DFT results

* Pd3IrLa2Si4 (space group P-4m2): r2SCAN width of hyperbolic range 0.00 eV, mean interband ε2 from 800 to 2500 nm 33
* CaNi2B2 (space group C2/c): r2SCAN width of hyperbolic range 0.00 eV, mean interband ε2 from 800 to 2500 nm 35
* ScHfB4 (space group Immm): r2SCAN width of hyperbolic range 0.00 eV, mean interband ε2 from 800 to 2500 nm 9.3
* Sn3Pd4Mg (space group I4/mmm): r2SCAN width of hyperbolic range 0.00 eV, mean interband ε2 from 800 to 2500 nm 37
* Ba2Cu4GaGe3 (space group P-4m2): r2SCAN width of hyperbolic range 0.00 eV, mean interband ε2 from 800 to 2500 nm 27
* Ba2MgSn6 (space group P-3m1): r2SCAN width of hyperbolic range 0.00 eV, mean interband ε2 from 800 to 2500 nm 35
* Ga4Ir5Sr2 (space group Fmmm): r2SCAN width of hyperbolic range 0.00 eV, mean interband ε2 from 800 to 2500 nm 43
* GaAu2BaGe (space group I-4m2): r2SCAN width of hyperbolic range 0.00 eV, mean interband ε2 from 800 to 2500 nm 34
* AuRh2Y3 (space group P4/mmm): r2SCAN width of hyperbolic range 0.00 eV, mean interband ε2 from 800 to 2500 nm 27
* Au2PdLa (space group Pmmn): r2SCAN width of hyperbolic range 0.00 eV, mean interband ε2 from 800 to 2500 nm 27
* Al4Ag2La3 (space group C2/m): r2SCAN width of hyperbolic range 0.00 eV, mean interband ε2 from 800 to 2500 nm 33
* Pt3Rh2Nb3 (space group Pmmm): r2SCAN width of hyperbolic range 0.00 eV, mean interband ε2 from 800 to 2500 nm 45